When γ-TiCu (-1.2% biaxial strain in the (100) plane) is calculated with PBEsol, the lowest optical phonon at the zone centre (negative if imaginary) is 182.9 cm⁻¹.
When Li3CeNp2S6 (space group C2/m) is calculated with HSE06, the calculated band gap is 1.29 eV.